Simulation summary

Within PBEsol, LiAgF2 in R-3m is found to have a cell volume V (hexagonal axes) of 129.0 Å³ and a number of atoms in the cell of 12.

Within HSE06+D3, GaAgTe2 in R3m is found to have a cell volume V (hexagonal axes, 12 atoms) of 315.6 Å³.

Ir4Zr3 in R-3 was studied in r2SCAN, where its cell volume V (hexagonal axes, Z = 6) equals 728.7 Å³ and its volume per atom equals 17.35 Å³.

Within MACE-MPA-0 (machine-learned potential), Co2Ag3CuCa4O4S4 in C222 is found to have a cell volume V (36 atoms) of 565.1 Å³.